Simulation summary

According to r2SCAN meta-GGA, Pb2Sb2O7 [Fd-3m] has an interband ε2 (0.5 eV) of 0.84, an interband ε2 (0.75 eV) of 1.5, an interband ε2 (1 eV) of 1.8, an interband ε2 (1.25 eV) of 0.23, an interband ε2 (1.5 eV) of 0.14 and an interband ε2 (2 eV) of 0.08.

At the r2SCAN meta-GGA level, HfTi6Nb [Amm2] shows a states at Fermi level with spin-orbit coupling of 1.01 per eV per atom and a cohesive energy with spin-orbit coupling of 4.96 eV/atom.

According to r²SCAN+rVV10, SrCaNI [R3m, rhombohedral] has a formation energy of -1.37 eV per atom.

At the r2SCAN meta-GGA level, Y2Fe [C2/m, monoclinic] shows a nearest neighbours (Fe–Fe) of 2.35 Å and a nearest neighbours (Y–Fe) of 2.89 Å.

At the HSE06 + spin-orbit coupling level, Cu2CdIn2Se5 [Cm, monoclinic] shows a hole mass in the heaviest direction of 17 m_e, a hole density of states mass of 0.93 m_e and an effective density of valence states at 300 K of 2.3e+19 per cm³.

At the r²SCAN+rVV10 level, InSnSbSe [R3m, rhombohedral] shows an interband ε2 (0.5 eV) of 0.05, an interband ε2 (0.75 eV) of 1.5, an interband ε2 (1 eV) of 3.5, an interband ε2 (1.25 eV) of 4.9, an interband ε2 (1.5 eV) of 7.4 and an interband ε2 (2 eV) of 9.9.

At the r²SCAN+rVV10 level, Pb(BF4)Br [C2/m, monoclinic] shows an energy above hull of 50 meV/atom, a cohesive energy of 4.61 eV/atom, a density of 4.87 g/cm³ and a formation energy with spin-orbit coupling of -2.506 eV/atom.

According to r2SCAN meta-GGA, a random substitutional alloy of SrIn1.75Y0.25O4 [Pnma, orthorhombic] has a volume of 13.5 Å³ per atom.

According to HSE06+BSE, SnH3Cl [Cmc21, orthorhombic] (4 GPa) has a binding energy of the lowest direct exciton of 0.471 eV and a refractive index at 589 nm with excitons of 2.130.

According to r²SCAN+rVV10, the (012) face of C4N4Te [P212121, orthorhombic] has a surface energy of 0.20 J/m².

According to G0W0 from HSE06, rock-salt PbSe (structure relaxed with r2SCAN+rVV10) has a theoretical least direct gap of 0.91 eV. When PbSe (Fm-3m) is measured, the smallest direct gap is 0.29 eV (rocksalt, 300 K, direct).

At the r²SCAN+rVV10 level, amorphous Ta63La37 oxide (remark: a learned potential made the glass) shows a Cahill-Pohl minimum thermal conductivity at 300 K of 0.73 W/(m K), a Cahill-Pohl minimum thermal conductivity at high temperature of 0.78 W/(m K), a longitudinal speed of sound of 4.08 km/s and a transverse speed of sound of 2.10 km/s.

At the r2SCAN meta-GGA level, CeCuSb2 [P4/nmm, tetragonal] shows a density of 7.65 g/cm³.

At the r2SCAN meta-GGA level, Np2Ru3Ge [R-3m, rhombohedral] shows a volume of 17.5 Å³ per atom.

At the PBEsol+DMFT at 600 K, paramagnetic level, LiBa2Fe2N3 [C2/c, monoclinic] shows an instantaneous local moment by DMFT of 2.883 μB, a lasting local moment by DMFT of 2.63 μB and a paramagnet's gap by DMFT of 0.0 eV.

According to HSE06 hybrid DFT, Bi2S3 [R-3c, rhombohedral] has a theoretical smallest direct gap of 1.887 eV. When Bi2S3 (Pnma) is measured, the smallest direct gap is 1.7 eV (electrodeposited film).